HSEsol run on PbSn5Te6 (space group C2/m) finished: unit cell volume (Z = 2) = 754.2 Å³
HSE06 run on CaZnGa (space group P6_3/mmc) finished: unit cell volume = 130.6 Å³, number of formula units Z = 2